## MnGaF5 (C2/c)
r2SCAN+U results
stiffness coefficient c44: 25.5 GPa
stiffness coefficient c55: 66.2 GPa
stiffness coefficient c66: 17.0 GPa
stiffness coefficient c15: 57.4 GPa
stiffness coefficient c25: -20.0 GPa
stiffness coefficient c35: -19.1 GPa